DFT results

Q: What does MACE-MPA-0 (machine-learned potential) give for InAs (Pa-3)?
A: The unit cell volume is 435.2 Å³, the number of atoms in the cell is 16 and the volume per atom is 27.20 Å³.

Q: What does PBE give for In<sub>4</sub>Sb<sub>3</sub>As (Cm)?
A: The volume of the conventional unit cell is 555.9 Å³ and the number of formula units Z is 2.

Q: What does HSE06 give for Sn<sub>2</sub>TiO<sub>6</sub> (P-42<sub>1</sub>m)?
A: The conventional cell volume is 412.2 Å³ and the number of atoms in the cell is 36.

Task: estimate the r2SCAN result for AgTh<sub>2</sub> (I4/mcm).
Answer: unit cell volume 336.5 Å³ and number of atoms in the cell 12

Task: estimate the PBE result for ZnS (P6<sub>4</sub>22).
Answer: unit-cell volume 109.6 Å³ and number of atoms in the cell 6

Task: estimate the LDA result for Mo<sub>3</sub>KS<sub>3</sub> (P6<sub>3</sub>/m).
Answer: unit-cell volume (14 atoms) 273.6 Å³

Q: What does vdW-DF2 give for Ba<sub>2</sub>SeTe (P4/mmm)?
A: The volume of the unit cell is 172.6 Å³ and the number of formula units Z is 1.

Q: What does TM give for Rb<sub>6</sub>Te<sub>2</sub>SeS (P3)?
A: The volume of the unit cell is 402.8 Å³ and the number of formula units Z is 1.

Task: estimate the r2SCAN+rVV10 result for Y2GaS (Cmcm).
Answer: unit cell volume 356.0 Å³ and number of atoms in the cell 16

Task: estimate the SevenNet-l3i5 (machine-learned potential) result for CdCaO<sub>2</sub> (R-3m).
Answer: cell volume (hexagonal axes) 166.6 Å³ and number of atoms in the cell 12

Q: What does r2SCAN+SOC give for Pd<sub>5</sub>YTe (P4/mmm)?
A: The unit cell volume (7 atoms) is 128.3 Å³ and the volume per atom is 18.32 Å³.

Task: estimate the r2SCAN result for ZrSr<sub>3</sub>O<sub>5</sub> (P1).
Answer: conventional cell volume 580.0 Å³, number of atoms in the cell 36 and volume per atom 16.11 Å³

Task: estimate the GFN1-xTB (tight binding) result for GaInAs<sub>2</sub> (P3m1).
Answer: cell volume V 201.7 Å³ and number of atoms in the cell 8

Q: What does PBEsol give for AlIn<sub>3</sub>P<sub>4</sub> (Cmmm)?
A: The unit cell volume is 308.7 Å³ and the number of formula units Z is 2.

Q: What does r2SCAN give for CaAgCuF6 (R-3)?
A: The unit cell volume (hexagonal axes) is 793.3 Å³, the number of atoms in the cell is 54 and the volume per atom is 14.69 Å³.

Task: estimate the EAM (force field) result for ZrCu (P4/nmm).
Answer: conventional cell volume 66.00 Å³ and number of atoms in the cell 4

Q: What does WC give for Pt<sub>3</sub>Nb (Pm-3m)?
A: The unit cell volume is 62.11 Å³ and the number of atoms in the cell is 4.

Task: estimate the PET-OMAD-S (machine-learned potential) result for Ga<sub>5</sub>NSb<sub>4</sub> (P4/mmm).
Answer: unit cell volume (10 atoms) 215.8 Å³ and volume per atom 21.58 Å³

Task: estimate the PBEsol result for Ga<sub>2</sub>InSc<sub>3</sub>N<sub>6</sub> (Cm).
Answer: unit cell volume 259.8 Å³ and number of atoms in the cell 24

Q: What does PET-OMat-S+D3(BJ) (machine-learned potential) give for CdCaSbI (Pmm2)?
A: The cell volume V (Z = 1) is 166.4 Å³.

Task: estimate the WC result for HfTaNbIr (F-43m).
Answer: volume of the conventional unit cell 272.1 Å³ and number of atoms in the cell 16

Q: What does PBEsol give for Zr<sub>2</sub>HfS<sub>6</sub> (P-3m1)?
A: The conventional cell volume is 165.3 Å³, the number of formula units Z is 1 and the volume per atom is 18.37 Å³.

Task: estimate the PBEsol result for AlWNbTi (P4mm).
Answer: unit cell volume 64.54 Å³, number of atoms in the cell 4 and volume per atom 16.13 Å³

Q: What does PET-MAD-S 1.6 (machine-learned potential) give for Ga<sub>2</sub>InAs<sub>3</sub> (I-4m2)?
A: The cell volume is 295.7 Å³ and the number of formula units Z is 2.

Q: What does PBEsol give for ZrHfSiGe (P2<sub>1</sub>/m)?
A: The unit cell volume is 140.0 Å³ and the number of formula units Z is 2.

Q: What does r2SCAN-L give for Bi<sub>2</sub>AuZr<sub>6</sub> (P-62m)?
A: The unit-cell volume is 208.4 Å³ and the number of formula units Z is 1.

Task: estimate the r2SCAN result for Al6As4O15 (P-1).
Answer: volume of the conventional unit cell (25 atoms) 322.5 Å³

Q: What does PET-OMat-S (machine-learned potential) give for Sr2IrRuFe2Si4 (C222)?
A: The unit cell volume is 354.4 Å³ and the number of formula units Z is 2.

Task: estimate the r2SCAN+rVV10 result for SnZrS<sub>4</sub> (Pmn2<sub>1</sub>).
Answer: unit cell volume (12 atoms) 279.5 Å³

Q: What does r2SCAN+D3 give for Fe<sub>2</sub>Ca<sub>3</sub>Si<sub>3</sub>O<sub>12</sub> (Ia-3d)?
A: The conventional cell volume is 1739 Å³ and the number of atoms in the cell is 160.

Task: estimate the HSE06 result for InAg<sub>2</sub>AsSe<sub>4</sub> (Aem2).
Answer: cell volume 887.3 Å³ and number of formula units Z 4

Task: estimate the PBEsol result for AuGa2 (I4/mcm).
Answer: unit cell volume 210.7 Å³ and number of atoms in the cell 12